First-principles data

crystal  symmetry  system  method  remark  result
Sr8Sb5Br  I-4  121Sb Mössbauer spectrum  r2SCAN+rVV10  -  average Mössbauer isomer shift (IS) referenced to InSb 1.48 mm/s
Ir1 O6 Sr2 Ti1  C2/m  -  r²SCAN  may be too low, without LO-TO splitting  highest phonon frequency ω_max 813 cm⁻¹
P-43m Cu3NbSe4(100) on Fd-3m Ge(100)  -  -  r2SCAN+rVV10 with HSE06 band edges  -  valence band offset of Cu3NbSe4 with respect to Ge -0.967 eV; conduction band offset of Cu3NbSe4 with respect to Ge 0.511 eV
EuGd2S4  I-42d  -  Boltzmann equation in the hybrid HSE06  without scattering by spins, k-mesh untested  ratio of largest to smallest principal lattice thermal conductivity at 300 K from the phonon Boltzmann equation at the HSE06 level 1.11; κL along the lowest-κL direction (HSE06, 300 K) 1.36 W/m·K; HSE06-BTE ⟨κl⟩ at 300 K 1.46 W/m·K
CdI2-type ytterbium diiodide  P-3m1  -  HSE06+D3  doubtful: two programs disagree under rVV10; 4f levels left out  computed band gap Eg 4.75 eV
hexagonal cadmium(II) telluride  -  Cr_Cd defect  r2SCAN+rVV10 with HSE06 band edges  -  emission FWHM at 300 K for electron capture in charge state +1 0.22 eV
monoclinic barium bismuth oxide  C2/m  electrons  r2SCAN+SOC  The undoped crystal's own electrons and holes change the coefficient by 10 μV/K or more up to 10¹⁸ per cm³ at 300 K, up to 10¹⁹ at 600 K and up to 10²⁰ at 900 K, and the second set's often at heavier doping and lower temperature too. Those values hang on the gap, and on giving electrons and holes the same relaxation time. r2SCAN usually makes a gap too narrow. HSE06 gives these bands a gap of 0.59 eV  highest power factor normalised by the relaxation time at 300 K with a Seebeck coefficient of magnitude no less than 100 microvolts per K 4.6 ×10¹⁰ W/(m K² s); highest power factor normalised by the relaxation time at 600 K with a Seebeck coefficient of magnitude no less than 100 microvolts per K 21 ×10¹⁰ W/(m K² s)
Be1 Te2 Zn1  P-4m2  -  HSE  -  computed direct band gap 2.79 eV; computed band-gap energy (incl. SOC) 2.22 eV
Cd1 Ru3 Ta8  P4/mmm  -  r²SCAN  -  bulk modulus B 215 GPa
B-type dysprosium(III) oxide  -  (010) facet, outermost layer Dy2O3, subsurface Dy2O3, from the bulk band edges  r²SCAN  4f levels left out  E_vac − E_VBM 5.00 eV
Ba2 Hf1 S5 Zn1  Cmc21  -  r2SCAN and r2SCAN+rVV10  signs depend on the cell's orientation  bare electronic contribution to r51 0.37 pm/V; bare electronic contribution to r13 0.31 pm/V; bare electronic contribution to r33 -0.28 pm/V; bare electronic contribution to r23 -0.16 pm/V; bare electronic contribution to r42 -0.18 pm/V
Eu2 Fe1 H6  Fm-3m  -  r²SCAN  -  electric field gradient Vzz at Eu 0.00 ×10²¹ V/m²; electric field gradient Vzz at Fe 0.00 ×10²¹ V/m²; electric field gradient Vzz at H 0.73 ×10²¹ V/m²; quadrupole asymmetry parameter for hydrogen 0.00; magnitude of the H quadrupole coupling constant 0.050 MHz; highest H NQR frequency 0.038 MHz